r²SCAN+U run on monoclinic PuLiKO3 (space group P21/m) finished: formation energy per atom = -2.7 eV atom⁻¹